With SOGGA, we obtain for orthorhombic ordered Ta1.5Nb1.5W2Mo2 in Amm2 (Amm2 chemical order, 50% hetero-pairs) (remark: doubtful: it includes the strain energy of another functional's geometry) a ΔHf of -0.06 eV atom⁻¹.

Calculations on tetragonal cesium tin bromide (CsSnBr3) in I4/mcm with rSCAN (remark: doubtful: it includes the strain energy of another functional's geometry) yield a ΔHf of -1.45 eV atom⁻¹.

Calculations on rhombohedral Ga5Al2As3Sb4 in R3m with PBEsol yield a ΔHf of -0.17 eV atom⁻¹.

With r²SCAN+rVV10, we obtain for trigonal RbTlPaBr6 in P-31c a ΔHf of -1.60 eV atom⁻¹.

With r²SCAN+rVV10, we obtain for monoclinic NiSnSe4 in C2/m a ΔHf of -0.33 eV atom⁻¹.

Calculations on tetragonal LaRhZnSi2 in I-4m2 with r²SCAN yield a ΔHf of -0.80 eV atom⁻¹.

With PBEsol, we obtain for rhombohedral Ta2V3Ge in R-3m a ΔHf of -0.27 eV atom⁻¹.

With HSE06, we obtain for SnGe5N8 in Pm a ΔHf of 0.02 eV atom⁻¹.

Calculations on Mg2BeO3 in P61 with r²SCAN yield a ΔHf of -2.85 eV atom⁻¹.

Calculations on Al4SbTe3 in I4/mmm with r²SCAN yield a ΔHf of -0.18 eV atom⁻¹.

With r²SCAN+rVV10, we obtain for monoclinic Sr2AuP in P2_1/m a ΔHf of -1.06 eV atom⁻¹.

Calculations on tetragonal HfNiIrZn in I-4m2 with r²SCAN yield a ΔHf of -0.62 eV atom⁻¹.